At the r2SCAN level, SrIrPdIn2 (P4/nmm) shows a states at the Fermi level per eV per atom of its element (Sr 4d) of 0.32, a states at the Fermi level per eV per atom of its element (Ir 5d) of 0.54, a states at the Fermi level per eV per atom of its element (Pd 4d) of 0.25, a states at the Fermi level per eV per atom of its element (In 5s) of 0.073 and a states at the Fermi level per eV per atom of its element (In 5p) of 0.47. According to HSE06, Cs3RbNa2Sb2 (P3m1) has a lowest optical phonon at the zone centre (negative if imaginary) of 31.03 cm⁻¹.